Calculated properties

Cu4InMn in P63mc, #186, transition: Curie
functional: PBE force theorem
Curie–Weiss temperature from the magnetic force theorem: 127 K
width of the magnon spectrum from force-theorem calculations: 27 meV

Cl5K2Mn in P4/mmm, #123, transition: Néel
functional: PBE force theorem
Curie–Weiss temperature from the magnetic force theorem: -427 K
width of the magnon spectrum from force-theorem calculations: 64 meV
spin-wave velocity c from force-theorem calculations: 46.9 km s⁻¹

CsCoO2 in P212121, transition: Néel
functional: PBE force theorem
Curie–Weiss temperature from the magnetic force theorem: -810 K
width of the magnon spectrum from force-theorem calculations: 180 meV
spin-wave velocity c from force-theorem calculations: 56.9 km s⁻¹

rhombohedral La2NiMnO6 in R-3, transition: Curie
functional: PBE force theorem
Curie–Weiss temperature from the magnetic force theorem: 258 K
lab value: LaMn0.5Ni0.5O3 (alloy, orthorhombic, Pnma): Curie-Weiss temperature = 300 K